Simulation summary

1. BaZnGe in #194: DFT-PBE total spin moment 0.00 μB/formula unit
2. Li2BaIrBr8 in P2/m: r2SCAN+rVV10 net moment per formula unit 0.00 μB
3. Li2FeAlO4 in #7: PBE+U (remark: other calculations of this phase find no net moment) magnetic moment 5.00 μB per formula unit
4. Zr3As2 in #62: DFT-r2SCAN net magnetic moment 0.00 μB per formula unit
5. TaFeAs in #189: DFT-HSE06 (remark: doubtful: the cell isn't fully relaxed; another spin order may be lower) total spin moment per formula unit 2.68 μB
6. In2MnHfTiS6 in #5: AM05 (remark: another spin order may be lower) net magnetic moment per f.u. 5.00 μB
7. IrPt14CuSi8 in #111: OFR2 magnetic moment per formula unit 0.00 μB
8. LiFeS2 in #164: DFT-PBEsol (remark: another spin order may be lower) net magnetic moment 1.0 μB/formula unit